* NiAs-type AuSn: PET-OMat-S (machine-learned potential) volume of the unit cell (Z = 2) 95.45 Å³
* ZnGaSi2P4 (No. 1): r²SCAN+rVV10 volume of the unit cell (Z = 8) 1236 Å³, volume per atom 19.31 Å³
* ordered Ba0.5Sr0.5Hf0.5Zr0.5O3 (No. 10): PBE volume of the unit cell 146.1 Å³, number of atoms in the cell 10
* β-BiTaO4: r2SCAN volume of the unit cell (24 atoms) 326.9 Å³
* LuInSe2 (R3m): r2SCAN volume of the unit cell (hexagonal axes, Z = 3) 331.0 Å³
* CoPtZrSi2 (F222): PBEsol volume of the unit cell (60 atoms) 863.5 Å³
* K2BiSbO6 (No. 146): PBE volume of the unit cell (hexagonal axes) 510.9 Å³, number of atoms in the cell 30
* demicheleite-(I) (BiSI) (Pnma): r²SCAN+rVV10 volume of the unit cell 370.8 Å³, number of formula units Z 4
* B2 YCu: PBE volume of the unit cell 41.66 Å³, number of formula units Z 1
* tin tungsten oxide (SnWO5) (No. 107): PBE volume of the unit cell (Z = 2) 267.7 Å³
* MoGeSi (No. 153): r2SCAN volume of the unit cell (Z = 3) 127.4 Å³
* Co3(BO3)2 (R3c): r2SCAN volume of the unit cell (hexagonal axes) 695.0 Å³, number of atoms in the cell 66
* tin zinc selenide (SnZnSe2) (No. 160): PET-MAD-S 1.6+D3(BJ) (machine-learned potential) volume of the unit cell (hexagonal axes, 12 atoms) 327.6 Å³
* h-WO3 (No. 191): r2SCAN volume of the unit cell 180.8 Å³, number of formula units Z 3
* TlIn7Te8Se4 (No. 1): r²SCAN+rVV10 volume of the unit cell (20 atoms) 679.6 Å³, volume per atom 33.98 Å³
* iron vanadium oxide (FeVO4) (No. 82): PBE+U volume of the unit cell 281.6 Å³, number of atoms in the cell 12, volume per atom 23.47 Å³
* orthorhombic SiS2 (Ibam): PBE0 volume of the unit cell (Z = 4) 382.8 Å³, volume per atom 31.90 Å³
* yttrium lutetium nickel antimonide (YLu3Ni4Sb4) (No. 215): PET-OMat-S (machine-learned potential) volume of the unit cell 247.8 Å³, number of formula units Z 1
* magnesium boride (MgB4) (No. 62): LDA volume of the unit cell 172.0 Å³, number of atoms in the cell 20
* aluminum gallium phosphide (AlGa5P6) (No. 8): PBE volume of the unit cell 500.4 Å³, number of atoms in the cell 24, volume per atom 20.85 Å³
* NaAlSiO4 (No. 82): PET-MAD-S 1.6 (machine-learned potential) volume of the unit cell (14 atoms) 186.5 Å³, volume per atom 13.32 Å³
* Mg-Ti-Rh-In compound MgTiRhIn (No. 216): optB88-vdW volume of the unit cell 272.4 Å³, number of formula units Z 4
* lithium gallium oxide (LiGaO2) (No. 141): r2SCAN volume of the unit cell 138.1 Å³, number of formula units Z 4
* Mg2HgSe2Te (Cmc21): SevenNet-0 (machine-learned potential) volume of the unit cell 725.9 Å³, number of formula units Z 4